{"compound": "In3Rh2RuMg3", "space_group": "P-62m", "method": "r²SCAN", "energy above hull [meV/atom]": 110, "cohesive energy [eV/atom]": 3.57, "states at Fermi level [per eV per atom]": 0.38, "unenhanced Sommerfeld coefficient [mJ/(mol K²)]": 8.01, "density [g/cm³]": 7.49}
{"compound": "Pd9Sc2La", "space_group": "P4/mmm", "method": "r²SCAN", "energy above hull [meV/atom]": 11, "cohesive energy [eV/atom]": 4.91, "states at Fermi level [per eV per atom]": 0.41, "unenhanced Sommerfeld coefficient [mJ/(mol K²)]": 11.6, "density [g/cm³]": 9.87}
{"compound": "Cu4BaP2", "space_group": "Cmmm", "method": "r²SCAN", "energy above hull [meV/atom]": 0.0, "cohesive energy [eV/atom]": 3.97, "states at Fermi level [per eV per atom]": 0.38, "unenhanced Sommerfeld coefficient [mJ/(mol K²)]": 6.30, "density [g/cm³]": 6.21}
{"compound": "ScLa2P3", "space_group": "P-3m1", "method": "r²SCAN", "energy above hull [meV/atom]": 64, "cohesive energy [eV/atom]": 5.39, "states at Fermi level [per eV per atom]": 0.06, "unenhanced Sommerfeld coefficient [mJ/(mol K²)]": 0.90, "density [g/cm³]": 4.65}
{"compound": "LaY3In2", "space_group": "Pmc21", "method": "r²SCAN", "energy above hull [meV/atom]": 14, "cohesive energy [eV/atom]": 4.00, "states at Fermi level [per eV per atom]": 0.75, "unenhanced Sommerfeld coefficient [mJ/(mol K²)]": 10.68, "density [g/cm³]": 5.95}
{"compound": "Ni12CoGe3", "space_group": "P4/mmm", "method": "r²SCAN", "energy above hull [meV/atom]": 16, "cohesive energy [eV/atom]": 4.68, "states at Fermi level [per eV per atom]": 0.61, "unenhanced Sommerfeld coefficient [mJ/(mol K²)]": 23.0, "density [g/cm³]": 9.30}
{"compound": "PdMgTe", "space_group": "Pnma", "method": "r²SCAN", "energy above hull [meV/atom]": 97, "cohesive energy [eV/atom]": 3.38, "states at Fermi level [per eV per atom]": 0.02, "unenhanced Sommerfeld coefficient [mJ/(mol K²)]": 0.15, "density [g/cm³]": 6.69, "formation energy with spin-orbit coupling [eV/atom]": -0.677}
{"compound": "In3PtCa2", "space_group": "P63/mmc", "method": "r²SCAN", "energy above hull [meV/atom]": 79, "cohesive energy [eV/atom]": 3.53, "states at Fermi level [per eV per atom]": 0.31, "unenhanced Sommerfeld coefficient [mJ/(mol K²)]": 4.32, "density [g/cm³]": 7.31, "formation energy with spin-orbit coupling [eV/atom]": -0.684}
{"compound": "MgBa3", "space_group": "P4/mmm", "method": "r²SCAN", "energy above hull [meV/atom]": 10, "cohesive energy [eV/atom]": 1.98, "states at Fermi level [per eV per atom]": 0.96, "unenhanced Sommerfeld coefficient [mJ/(mol K²)]": 9.08, "density [g/cm³]": 3.27}
{"compound": "Sn2Sc5", "space_group": "C2/c", "method": "r²SCAN", "energy above hull [meV/atom]": 121, "cohesive energy [eV/atom]": 4.27, "states at Fermi level [per eV per atom]": 0.82, "unenhanced Sommerfeld coefficient [mJ/(mol K²)]": 13.51, "density [g/cm³]": 4.70, "formation energy with spin-orbit coupling [eV/atom]": -0.459}
{"compound": "Pt2IrLa6Br3", "space_group": "C2/m", "method": "r2SCAN+rVV10", "energy above hull [meV/atom]": 0.0, "cohesive energy [eV/atom]": 5.59, "states at Fermi level [per eV per atom]": 0.71, "unenhanced Sommerfeld coefficient [mJ/(mol K²)]": 20.2, "density [g/cm³]": 7.61, "formation energy with spin-orbit coupling [eV/atom]": -1.438}
{"compound": "RuNi4Mo", "space_group": "Cmcm", "method": "r²SCAN", "energy above hull [meV/atom]": 42, "cohesive energy [eV/atom]": 5.09, "states at Fermi level [per eV per atom]": 0.70, "unenhanced Sommerfeld coefficient [mJ/(mol K²)]": 9.84, "density [g/cm³]": 10.22}